Formula; Space group; Theory; Unit cell volume [Å³]; Number of formula units Z; Volume per atom [Å³]
In2ZrBr6; P-3; r2SCAN+rVV10; 286.7; 1; 31.86